## SnBeAg2Te4 [I-4, #82]
r2SCAN+rVV10 results
volume of the conventional unit cell: 477.9 Å³
number of atoms in the cell: 16